Q: What does PBEsol give for WTeCrMoO12 in P4?
A: The unit cell volume is 201.4 Å³, the number of atoms in the cell is 16 and the volume per atom is 12.59 Å³.

Q: What does GAM give for Sb in P4/mmm?
A: The conventional cell volume (1 atom) is 31.74 Å³ and the volume per atom is 31.74 Å³.

Task: estimate the PBEsol result for Ta₅VN₆ in P6̄, no. 174.
Answer: volume of the conventional unit cell 130.5 Å³ and number of formula units Z 1

Q: What does HISS give for PoCl₂ in Fm3̄m, no. 225?
A: The unit cell volume (12 atoms) is 335.4 Å³.

Task: estimate the LAK result for NbGeAs in P4/nmm, no. 129.
Answer: unit cell volume (Z = 2) 105.1 Å³

Task: estimate the r2SCAN result for TiV₂Mo in Fm3̄m, no. 225.
Answer: volume of the conventional unit cell (16 atoms) 233.7 Å³

Task: estimate the r2SCAN+rVV10 result for ZrV₂S₅ in C2/m, no. 12.
Answer: unit cell volume (128 atoms) 2427 Å³

Task: estimate the HSE06 result for Mg3Zn2Se5 in R-3m.
Answer: conventional cell volume (hexagonal axes) 595.3 Å³ and number of formula units Z 3